Computed values

Calculations on Ca2Au3As (Fmmm) with r²SCAN yield a zz component of the As electric-field-gradient tensor in its principal axis system of -12.5 ×10²¹ V/m², a η of the EFG at As of 0.00, an As quadrupolar coupling constant C_Q (absolute value) of 93.8 MHz and a highest nuclear quadrupole resonance frequency of arsenic of 46.9 MHz. With r²SCAN, we obtain for SnCuPdNi (I-4m2) a zz component of the Ni electric-field-gradient tensor in its principal axis system of 2.57 ×10²¹ V/m², a η of the EFG at Ni of 0.00, a Ni quadrupolar coupling constant C_Q (absolute value) of 10.1 MHz, a highest nuclear quadrupole resonance frequency of nickel of 5.04 MHz, a zz component of the Pd electric-field-gradient tensor in its principal axis system of 3.86 ×10²¹ V/m² and a η of the EFG at Pd of 0.00. Calculations on YBi2TaO8 (Cmmm) with r²SCAN yield a zz component of the Y electric-field-gradient tensor in its principal axis system of 12.3 ×10²¹ V/m², a η of the EFG at Y of 0.19, a zz component of the Bi electric-field-gradient tensor in its principal axis system of -13.5 ×10²¹ V/m², a η of the EFG at Bi of 0.40, a Bi quadrupolar coupling constant C_Q (absolute value) of 138 MHz and a highest nuclear quadrupole resonance frequency of bismuth of 22.7 MHz. Calculations on Pt6RhMn (P4/mmm) with r²SCAN yield a zz component of the Mn electric-field-gradient tensor in its principal axis system of -0.29 ×10²¹ V/m², a η of the EFG at Mn of 0.00, a Mn quadrupolar coupling constant C_Q (absolute value) of 2.32 MHz, a highest nuclear quadrupole resonance frequency of manganese of 0.697 MHz, a zz component of the Rh electric-field-gradient tensor in its principal axis system of 1.87 ×10²¹ V/m² and a η of the EFG at Rh of 0.00. Calculations on HfRb2BrCl5 (I4mm) with r²SCAN+rVV10 yield a zz component of the Rb electric-field-gradient tensor in its principal axis system of -0.74 ×10²¹ V/m², a η of the EFG at Rb of 0.11, a Rb quadrupolar coupling constant C_Q (absolute value) of 2.37 MHz, a highest nuclear quadrupole resonance frequency of rubidium of 1.19 MHz, a zz component of the Hf electric-field-gradient tensor in its principal axis system of 5.17 ×10²¹ V/m² and a η of the EFG at Hf of 0.00. With r²SCAN+U, we obtain for tavorite-type Fe(SO4)(OH) (C2/c) a zz component of the Fe electric-field-gradient tensor in its principal axis system of -7.62 ×10²¹ V/m², a η of the EFG at Fe of 0.18, a zz component of the H electric-field-gradient tensor in its principal axis system of 4.05 ×10²¹ V/m², a η of the EFG at H of 0.10, a H quadrupolar coupling constant C_Q (absolute value) of 0.280 MHz and a highest nuclear quadrupole resonance frequency of hydrogen of 0.217 MHz. Calculations on NaBrO4·H2O (C2/c) with r²SCAN yield a zz component of the Br electric-field-gradient tensor in its principal axis system of -1.27 ×10²¹ V/m², a η of the EFG at Br of 0.29, a Br quadrupolar coupling constant C_Q (absolute value) of 9.47 MHz and a highest nuclear quadrupole resonance frequency of bromine of 4.80 MHz. With r²SCAN, we obtain for Al2Pd4Sr3 (C2/m) a zz component of the Al electric-field-gradient tensor in its principal axis system of 2.96 ×10²¹ V/m², a η of the EFG at Al of 0.23, an Al quadrupolar coupling constant C_Q (absolute value) of 10.5 MHz and a highest nuclear quadrupole resonance frequency of aluminum of 3.12 MHz. Calculations on HfSe2O6 (R3) with r²SCAN+rVV10 yield a zz component of the Hf electric-field-gradient tensor in its principal axis system of -14.5 ×10²¹ V/m², a η of the EFG at Hf of 0.00, a Hf quadrupolar coupling constant C_Q (absolute value) of 1178 MHz and a highest nuclear quadrupole resonance frequency of hafnium of 252 MHz. Calculations on ZnPt9Ti2 (P4/mmm) with r²SCAN yield a zz component of the Ti electric-field-gradient tensor in its principal axis system of -0.03 ×10²¹ V/m², a zz component of the Zn electric-field-gradient tensor in its principal axis system of 1.01 ×10²¹ V/m², a η of the EFG at Zn of 0.00, a Zn quadrupolar coupling constant C_Q (absolute value) of 2.99 MHz and a highest nuclear quadrupole resonance frequency of zinc of 0.897 MHz. Calculations on Rh6SrAs4 (P-6m2) with r²SCAN yield a zz component of the Sr electric-field-gradient tensor in its principal axis system of -1.76 ×10²¹ V/m², a η of the EFG at Sr of 0.00, a Sr quadrupolar coupling constant C_Q (absolute value) of 13.0 MHz and a highest nuclear quadrupole resonance frequency of strontium of 2.17 MHz. With r²SCAN, we obtain for dietzeite (Ca2CrO4(IO3)2·H2O) a zz component of the Cr electric-field-gradient tensor in its principal axis system of -2.12 ×10²¹ V/m², a η of the EFG at Cr of 0.35, a Cr quadrupolar coupling constant C_Q (absolute value) of 7.69 MHz and a highest nuclear quadrupole resonance frequency of chromium of 3.92 MHz. Calculations on SnPu2KCl8 (P2/m) with r²SCAN+U yield a zz component of the K electric-field-gradient tensor in its principal axis system of -0.61 ×10²¹ V/m², a η of the EFG at K of 0.85, a K quadrupolar coupling constant C_Q (absolute value) of 0.895 MHz, a highest nuclear quadrupole resonance frequency of potassium of 0.499 MHz, a zz component of the Sn electric-field-gradient tensor in its principal axis system of 6.19 ×10²¹ V/m² and a η of the EFG at Sn of 0.01. With r²SCAN, we obtain for Ni7La3B2 (R-3m) a zz component of the B electric-field-gradient tensor in its principal axis system of -0.16 ×10²¹ V/m², a η of the EFG at B of 0.00, a B quadrupolar coupling constant C_Q (absolute value) of 0.154 MHz and a highest nuclear quadrupole resonance frequency of boron of 0.077 MHz. With r²SCAN, we obtain for Ti2Nb4C3P3 (C2/c) a zz component of the Ti electric-field-gradient tensor in its principal axis system of -0.62 ×10²¹ V/m², a η of the EFG at Ti of 0.13, a Ti quadrupolar coupling constant C_Q (absolute value) of 3.69 MHz and a highest nuclear quadrupole resonance frequency of titanium of 0.788 MHz. With r²SCAN, we obtain for Pd3PtCu2 (Cmmm) a zz component of the Cu electric-field-gradient tensor in its principal axis system of 0.82 ×10²¹ V/m², a η of the EFG at Cu of 0.13, a Cu quadrupolar coupling constant C_Q (absolute value) of 4.34 MHz and a highest nuclear quadrupole resonance frequency of copper of 2.18 MHz. With r²SCAN, we obtain for α-Ga4GeO8 (C2/m) a zz component of the Ge electric-field-gradient tensor in its principal axis system of -9.04 ×10²¹ V/m², a η of the EFG at Ge of 0.45, a Ge quadrupolar coupling constant C_Q (absolute value) of 42.8 MHz and a highest nuclear quadrupole resonance frequency of germanium of 7.02 MHz. With r²SCAN, we obtain for Bi3Zr5P (P6_3/mcm) a zz component of the Bi electric-field-gradient tensor in its principal axis system of 32.7 ×10²¹ V/m², a η of the EFG at Bi of 0.56, a Bi quadrupolar coupling constant C_Q (absolute value) of 334 MHz, a highest nuclear quadrupole resonance frequency of bismuth of 54.2 MHz, a zz component of the P electric-field-gradient tensor in its principal axis system of -0.78 ×10²¹ V/m² and a η of the EFG at P of 0.00. Calculations on CdYbNa2Sb2 (Pmc2_1) with r²SCAN+rVV10 yield a zz component of the Cd electric-field-gradient tensor in its principal axis system of 5.43 ×10²¹ V/m² and a η of the EFG at Cd of 0.74. With r²SCAN, we obtain for PdCoLaSi2 (I-4m2) a zz component of the Si electric-field-gradient tensor in its principal axis system of 2.52 ×10²¹ V/m² and a η of the EFG at Si of 0.06. Calculations on ZrGa3Cl7 (Cm) with r²SCAN+rVV10 yield a zz component of the Zr electric-field-gradient tensor in its principal axis system of -0.75 ×10²¹ V/m², a η of the EFG at Zr of 0.78, a Zr quadrupolar coupling constant C_Q (absolute value) of 3.19 MHz and a highest nuclear quadrupole resonance frequency of zirconium of 0.874 MHz. Calculations on Hg2CrPaO6 (R-3) with r²SCAN+U yield a zz component of the Cr electric-field-gradient tensor in its principal axis system of -0.30 ×10²¹ V/m², a η of the EFG at Cr of 0.03, a Cr quadrupolar coupling constant C_Q (absolute value) of 1.09 MHz, a highest nuclear quadrupole resonance frequency of chromium of 0.543 MHz, a zz component of the O electric-field-gradient tensor in its principal axis system of 5.45 ×10²¹ V/m² and a η of the EFG at O of 0.66. With r²SCAN+U, we obtain for KFe3(SO4)2(OH)6 (R-3m) a zz component of the K electric-field-gradient tensor in its principal axis system of -1.68 ×10²¹ V/m², a η of the EFG at K of 0.02, a K quadrupolar coupling constant C_Q (absolute value) of 2.45 MHz, a highest nuclear quadrupole resonance frequency of potassium of 1.23 MHz, a zz component of the Fe electric-field-gradient tensor in its principal axis system of 6.82 ×10²¹ V/m² and a η of the EFG at Fe of 0.26. With r²SCAN, we obtain for Tl3BO3 (P63/m) a zz component of the O electric-field-gradient tensor in its principal axis system of -5.04 ×10²¹ V/m², a η of the EFG at O of 0.67, an O quadrupolar coupling constant C_Q (absolute value) of 3.12 MHz and a highest nuclear quadrupole resonance frequency of oxygen of 0.872 MHz.